| Compound | Space group | Functional | Result |
|---|---|---|---|
| Hf5Co4 | C2/m | r2SCAN | cell volume V 297.4 Å³; number of formula units Z 2 |
| SrMgF4 | Cmc21 | r2SCAN | unit-cell volume (24 atoms) 318.5 Å³ |